First-principles data

SrPd4Al8 (space group I4/mmm) by r2SCAN+rVV10 -> area fraction of {001} facets in the Wulff shape 0.0 %